Fe5O8 [Pmna] by r2SCAN+U -> volume 11 Å³ per atom